Simulation summary

With r²SCAN, we obtain for Si$_2$W [Fddd] a net moment of 0.00 μB per atom.

Calculations on C12H12Ag2N8Zn [P-421c] with HSE06 yield a computed least direct gap of 4.99 eV and a computed band gap with spin-orbit coupling of 4.94 eV.